Simulation summary

- LiMg3Zn (Cmcm): r²SCAN magnetic moment per formula unit 0.00 μB
- ZrAs (Cmcm, orthorhombic): GGA-PBE magnetic moment per formula unit 0.00 μB
- BiFeO$_3$ (P4mm, tetragonal): vdW-DF-C09 magnetic moment per formula unit 0.00 μB
- NaLa3O4 (Pm-3m): r²SCAN magnetic moment per formula unit 0.00 μB
- K$_2$C$_2$O$_4$ (Pbam, orthorhombic): r²SCAN magnetic moment per formula unit 0.00 μB
- AlN (F-43m): HSE magnetic moment per formula unit 0.00 μB
- Hf$_4$CN$_2$S$_2$ (P-3m1, trigonal): GGA-PBEsol magnetic moment per formula unit 0.00 μB
- V$_3$Sb$_2$ (C2/m, monoclinic): r²SCAN+rVV10 magnetic moment per formula unit 1.62 μB